{"compound": "orthorhombic AuPtCa", "space_group": "#74", "method": "DFT-r2SCAN", "shear modulus [GPa]": 48.0, "Young modulus [GPa]": 127, "Poisson's ratio": 0.32, "mass density [g/cc]": 12.1, "inverse volume compressibility [GPa]": 121, "universal elastic anisotropy (A_U)": 0.48}
{"compound": "tetragonal InCu4", "space_group": "#87", "method": "DFT-r2SCAN", "shear modulus [GPa]": 24.5, "Young modulus [GPa]": 69.3, "Poisson's ratio": 0.41, "mass density [g/cc]": 9.17, "inverse volume compressibility [GPa]": 132, "universal elastic anisotropy (A_U)": 22}